Computed values

Q: What does LDA give for TiAlC2 (No. 123)?
A: The conventional cell volume is 38.48 Å³, the number of atoms in the cell is 4 and the volume per atom is 9.619 Å³.

Q: What does r²SCAN give for ordered Sn0.1Ge0.1Si0.8 (No. 44)?
A: The volume of the conventional unit cell is 432.4 Å³ and the number of atoms in the cell is 20.

Task: estimate the LDA result for ordered InTe0.25Se0.5S0.25 (No. 156).
Answer: conventional cell volume (8 atoms) 228.0 Å³

Q: What does PBE give for InGa2BN4 (No. 6)?
A: The cell volume (8 atoms) is 89.83 Å³.

Task: estimate the EAM (force field) result for PtCu2 (No. 189).
Answer: unit cell volume (Z = 3) 110.7 Å³

Q: What does HSE06+D3 give for NbSe2Br2 (No. 12)?
A: The cell volume V (20 atoms) is 523.0 Å³.

Task: estimate the r²SCAN result for EuMgRuH6 (F-43m).
Answer: cell volume 353.5 Å³ and number of formula units Z 4

Task: estimate the r²SCAN result for HfV2Te4 (No. 8).
Answer: volume of the unit cell (14 atoms) 365.2 Å³

Task: estimate the PBEsol result for Hf2NbN3 (Immm).
Answer: unit cell volume 133.2 Å³ and number of formula units Z 2

Q: What does BEEF-vdW give for MgSc3O (Cmmm)?
A: The unit cell volume (20 atoms) is 369.8 Å³ and the volume per atom is 18.49 Å³.

Q: What does r²SCAN give for LaIr2GaP (No. 129)?
A: The conventional cell volume is 176.7 Å³, the number of formula units Z is 2 and the volume per atom is 17.67 Å³.

Task: estimate the MACE-MPA-0 (a learned potential that was trained on PBE), at its own relaxed structure and not DFT's result for barite-type lead sulfate.
Answer: unit cell volume 341.5 Å³ and number of formula units Z 4

Task: estimate the MACE-MPA-0 (machine-learned potential) result for Pd3Bi2Se2 (No. 12).
Answer: unit-cell volume 633.7 Å³, number of formula units Z 4 and volume per atom 22.63 Å³

Task: estimate the r²SCAN result for Ca3ZnAl4 (Pmmn).
Answer: conventional cell volume (16 atoms) 394.4 Å³ and volume per atom 24.65 Å³

Task: estimate the r²SCAN result for ordered Ba0.5Sr0.5ScRh2 (No. 123).
Answer: cell volume 160.3 Å³, number of atoms in the cell 8 and volume per atom 20.04 Å³

Q: What does MACE-MPA-0 (machine-learned potential) give for ordered Hf0.5Zr0.5Si2C3 (No. 8)?
A: The cell volume V (24 atoms) is 287.8 Å³.

Task: estimate the r²SCAN result for Co4CuGa11 (No. 10).
Answer: conventional cell volume 241.9 Å³ and number of formula units Z 1

Q: What does r²SCAN give for GaAl3BP5 (R3m)?
A: The volume of the unit cell (hexagonal axes) is 562.4 Å³ and the number of formula units Z is 3.

Q: What does PET-OMat-S (machine-learned potential) give for Ti2NiAl3 (No. 194)?
A: The cell volume V (Z = 2) is 179.6 Å³.

Task: estimate the optB88-vdW result for Gd(NO3)(OH)2 (No. 4).
Answer: unit cell volume (18 atoms) 181.4 Å³

Task: estimate the r²SCAN result for CdAl4P4S (No. 160).
Answer: unit-cell volume (hexagonal axes) 639.0 Å³ and number of atoms in the cell 30

Q: What does PBEsol give for orthorhombic TiNiSi (Pnma)?
A: The volume of the unit cell is 153.5 Å³ and the number of atoms in the cell is 12.

Task: estimate the PBE+U result for Sr5V3Cr2O15 (P-3m1).
Answer: cell volume V (25 atoms) 311.5 Å³ and volume per atom 12.46 Å³

Task: estimate the r²SCAN+rVV10 result for Mg2CrNbO6 (No. 146).
Answer: conventional cell volume (hexagonal axes) 309.9 Å³ and number of atoms in the cell 30